Simulation summary

cubic PbZrO3 [Pm-3m] was studied in DFT-PBE, where its conventional cell volume equals 74.17 Å³ and its number of formula units Z equals 1.
Ba2PdSe [R-3m] was studied in MACE-MPA-0 (machine-learned potential), where its conventional cell volume (hexagonal axes) equals 437.0 Å³ and its number of atoms in the cell equals 12.
ScPdIn [P-62m] was studied in DFT-r2SCAN, where its unit cell volume equals 173.8 Å³, its number of formula units Z equals 3 and its volume per atom equals 19.31 Å³.
Within DFT (LDA), Pb4Hf3ZrS12 [Pm] is found to have a conventional cell volume of 442.0 Å³ and a number of formula units Z of 1.
Within MACE-MPA-0 (machine-learned potential), KRbLaYTe4 [P2/m] is found to have a volume of the unit cell (8 atoms) of 313.9 Å³.
Within PET-OMat-S (machine-learned potential), Mg3LiAg2 [P4/mmm] is found to have a unit cell volume (6 atoms) of 113.2 Å³ and a volume per atom of 18.86 Å³.
Within DFT-r2SCAN, CdSc2O4 [Fd-3m] is found to have a volume of the conventional unit cell of 728.6 Å³ and a number of atoms in the cell of 56.
ScPdSb2 [P4/nmm] was studied in DFT-r2SCAN, where its volume of the conventional unit cell (8 atoms) equals 173.1 Å³.
Within DFT-r2SCAN, Sc4MgB4ON2 [R-3m] is found to have a volume of the conventional unit cell (hexagonal axes, Z = 6) of 782.6 Å³.
HfSe2S [P21/m] was studied in r²SCAN+rVV10, where its volume of the conventional unit cell equals 178.2 Å³, its number of formula units Z equals 2 and its volume per atom equals 22.28 Å³.
Within r²SCAN+rVV10, PrAgSb2 [P4/nmm] is found to have a unit cell volume of 206.1 Å³ and a number of atoms in the cell of 8.
Within r²SCAN+rVV10, La2HfN2Te2 [I4/mmm] is found to have a conventional cell volume of 312.3 Å³, a number of atoms in the cell of 14 and a volume per atom of 22.31 Å³.
Within DFT-r2SCAN, BaTcSiO5 [Pnnm] is found to have a conventional cell volume (64 atoms) of 871.0 Å³.
Within r²SCAN+rVV10, Al3AsSb2 [I-4m2] is found to have a unit-cell volume (Z = 2) of 324.1 Å³.
SrTaP2O8 [C2/m] was studied in DFT-PBEsol, where its unit cell volume (Z = 2) equals 324.3 Å³.
Within DFT-r2SCAN, V2RhPd5 [Pbam] is found to have a conventional cell volume (Z = 2) of 230.1 Å³ and a volume per atom of 14.38 Å³.